DFT results

crystal, method, formation enthalpy [eV atom⁻¹], measured
CsCl-type NiTi, PBE, -0.4, "formation enthalpy = -15.9 kcal/mol, or -0.345 eV/atom (CsCl type, 298 K)"